First-principles data

Ba-Au-Bi compound Ba2Au3Bi5 in Ibam
functional: r2SCAN+rVV10
formation energy: -0.49 eV/atom

Fm-3m NiSi2(110) on Pnma YScO3(100)
functional: r2SCAN+rVV10
remark: this method failed a lab check: work of separation
work of separation: 1.66 J/m²